DFT results

## interface between crystalline Ir3Zr and a-HfO2, interfacial oxygen 2 nm⁻²
r2SCAN results
remark: a learned potential made the glass; this method failed its lab check
effective work function: 4.516 eV

## interface between crystalline MoTiN2 and a-HfO2, interfacial oxygen 7 nm⁻²
r2SCAN results
remark: a learned potential made the glass; this method failed its lab check
effective work function: 5.541 eV

## interface between Pt3W and a-HfO2
r2SCAN results
remark: a learned potential made the glass; this method failed a lab check: effective work function on HfO₂
effective work function: 4.610 eV